crystal & symmetry & theory & result \\
\hline
Ba3SnS4O & R3m & r²SCAN & computed band gap 2.82 eV \\
Ru-Sn-Bi compound RuSn6Bi2 & P-62m & r²SCAN+rVV10 & interband ε2 (3 eV) 21; interband ε2 (5 eV) 6.0 \\
Mg-Pt-Ga compound Mg3PtGa & P2_1/c & r²SCAN & electrons per atom (filled shells, Pt 5d) 9.5; band centre from the Fermi level (filled shells, Pt 5d) -3.56 eV; electrons per atom (filled shells, Ga 4s) 1.5; band centre from the Fermi level (filled shells, Ga 4s) -6.23 eV; electrons per atom (filled shells, Ga 4p) 3.1; band centre from the Fermi level (filled shells, Ga 4p) -2.66 eV \\
Na2Ta2(P2O7)3 & P6_3/m & r²SCAN & mean Bader basin volume (Na) 8.3 Å³; mean Bader basin volume (Ta) 8.9 Å³; mean Bader basin volume (P) 2.9 Å³; mean Bader basin volume (O) 17.2 Å³ \\